Simulation summary

Calculations on NiMgLaGe₂ (P4/nmm) with DFT (r2SCAN) yield an ε_2^inter(3 eV) of 12 and an ε_2^inter(5 eV) of 9.7.
Calculations on Ba2MnO4 (Pna21) with r2SCAN+U yield a V/N of 16.8 Å^3/atom.
With r2SCAN+rVV10, we obtain for K5PaS5 (C2/m) an electric field gradient (EFG) V_zz at protactinium nuclei of 38.9 ×10²¹ V/m² and an EFG asymmetry parameter η at the Pa site of 0.17.
With r2SCAN+rVV10, we obtain for C₈H₅KO₄ (Pca2₁) an electron effective mass m* of 5.60 m₀.
With DFT (r2SCAN), we obtain for N/Ta site exchange in Ta₄N₅ (I4/m) (charge: 0) (remark: ends as another defect, in which an exchanged atom lies far from the site that it was given) a site-exchange energy for two neighboring atoms of 6.31 eV.
Calculations on Pb3O2Br2 (Pnma) with r2SCAN+rVV10 yield a shear modulus μ of 14 GPa and a tensile modulus of 36 GPa.
Calculations on Pr vacancy in PrOBr (P4/nmm) with r2SCAN+rVV10 with HSE06 band edges (remark: 4f levels left out) yield an ε(3+/2+) − E_v of 0.56 eV, an E_c − ε(3+/2+) of 4.96 eV, an ε(2+/+) − E_v of 1.17 eV, an E_c − ε(2+/+) of 4.36 eV, an ε(+/2-) − E_v of 1.48 eV and an E_c − ε(+/2-) of 4.05 eV.
Calculations on the Pt₄Ni₃ (213̄1) surface (R3) with DFT (r2SCAN) yield a surface energy γ of 1.73 J/m².
With DFT (r2SCAN), we obtain for LaRhTe (P3m1) a R(450 nm) of 37 %, a R(550 nm) of 42 %, a R(633 nm) of 47 % and a R(650 nm) of 49 %.
Calculations on G-phase Al₁₂Mn with DFT (r2SCAN) yield a volumetric mass density of 3.03 g/cm3, an energy relative to competing phases of 3 meV per atom, an E_coh per atom of 3.63 eV/atom and a density of states at the Fermi level of 0.29 per eV per atom.
With hybrid DFT (HSE06), we obtain for AmCuBaS₃ (Cmcm) a calculated direct gap E_g^dir of 1.72 eV.
Calculations on Ga₅Ni₂Ca (Immm) with DFT (r2SCAN) yield a calculated band gap E_g of 0.00 eV.
Calculations on amorphous silicon boron aluminum oxynitride (B/(Si+B+Al) = 0.32, Al/(Si+B+Al) = 0.09, N/(N+O) = 0.06) with r2SCAN+rVV10 (remark: a learned potential made the glass) yield a dielectric constant (electronic part) of 2.24 and a total static dielectric constant of 4.04.
With r2SCAN+rVV10, we obtain for ZrGeTeSe₃ (Cmc2₁) an electric field gradient (EFG) V_zz at zirconium nuclei of -3.22 ×10²¹ V/m², an EFG asymmetry parameter η at the Zr site of 0.26, a magnitude of the Zr quadrupole coupling constant of 13.7 MHz, a highest-frequency Zr NQR line of 4.06 MHz, an electric field gradient (EFG) V_zz at germanium nuclei of -12.7 ×10²¹ V/m² and an EFG asymmetry parameter η at the Ge site of 0.19.
Calculations on monoclinic zirconium oxide with DFT (r2SCAN) yield a stiffness coefficient c44 of 86.1 GPa, a stiffness coefficient c55 of 88.7 GPa, a stiffness coefficient c66 of 129 GPa, a stiffness coefficient c15 of 47.5 GPa, a stiffness coefficient c25 of -6.0 GPa and a stiffness coefficient c35 of 9.0 GPa.
Calculations on KTh₂(PO₄)₃ (potassium dithorium phosphate) (C2/c) with DFT (r2SCAN) yield a volumetric mass density of 5.40 g/cm3, an energy relative to competing phases of -47 meV per atom and an E_coh per atom of 6.31 eV/atom. As measured, KTh2(PO4)3 (monoclinic, Cc) has a density of 5.451 g/cm³ (X-ray diffraction).
Calculations on Na2ThAu2Se4 (C2/m) with PET-MAD-S 1.6 (machine-learned potential) yield a lowest zone-center optical phonon frequency (negative if imaginary) of 43.54 cm^-1.
With r2SCAN+U+rVV10, we obtain for Mo₂Rb₃Cl₉ (P6₃/mmc) a vibrational free energy F_vib at T = 50 K of 26 meV per atom, a vibrational free energy F_vib at T = 100 K of 20 meV per atom, a vibrational free energy F_vib at T = 200 K of -5 meV per atom, a vibrational free energy F_vib at T = 298 K of -41 meV per atom, a vibrational free energy F_vib at T = 600 K of -195 meV per atom and a vibrational free energy F_vib at T = 1000 K of -458 meV per atom.
Calculations on chalcopyrite In₀.₅Ga₀.₅P (I4̄2d) with DFT (r2SCAN) (remark: signs depend on the cell's orientation) yield a piezoelectric constant e14 of -0.04 C/m2 and a piezoelectric constant e36 of -0.05 C/m2.
Calculations on substitutional Au on the Ta site (site 1 of 2) in 6R-tantalum(IV) sulfide (substituted fraction x = 1/8) with r2SCAN+rVV10 yield a mean density of states in a window of roughly ±0.4 eV centred on E_F of 0.489 states/eV per atom.
With r2SCAN+SOC, we obtain for TbIr3B2 (P6/mmm) (remark: The undoped crystal's own electrons and holes change the coefficient by 10 μV/K or more up to 10²¹ per cm³ at 300 K, up to 10²¹ at 600 K and up to 10²¹ at 900 K, and the second set's often at heavier doping and lower temperature too. Those values, of which some even have their sign reversed, hang on the overlap, and on giving electrons and holes the same relaxation time. r2SCAN can close a real gap. In the DFT code and without spin-orbit coupling, HSE06 gives these bands no gap) an a-axis electrical conductivity per relaxation time σ/τ of the undoped material at room temperature of 200 ×10¹⁸ per Ω m s, an a-axis electrical conductivity per relaxation time σ/τ of the undoped material at 600 K of 190 ×10¹⁸ per Ω m s, an a-axis electrical conductivity per relaxation time σ/τ of the undoped material at 900 K of 190 ×10¹⁸ per Ω m s, a conductivity-to-relaxation-time ratio (undoped, c direction, 300 K) of 670 ×10¹⁸ per Ω m s, a conductivity-to-relaxation-time ratio (undoped, c direction, 600 K) of 700 ×10¹⁸ per Ω m s and a conductivity-to-relaxation-time ratio (undoped, c direction, 900 K) of 710 ×10¹⁸ per Ω m s.
Calculations on InAgF₅ (Immm) with DFT (r2SCAN) yield a Néel temperature of 15 K, a mean-field estimate of the ordering temperature of 64 K and a Weiss constant θ of -108 K.
Calculations on CuIrRh (P4/nmm) with DFT (r2SCAN) yield a product of resistivity and electron mean free path along the least favourable axis of 10.1 ×10⁻¹⁶ Ω m².
With r2SCAN+rVV10, we obtain for a self-trapped hole in Te2SeO7 (Pmn21) a self-trapping energy of 0.43 eV, a level position above the VBM of 1.57 eV, a lattice distortion energy of 1.14 eV and a hopping barrier of 0.22 eV.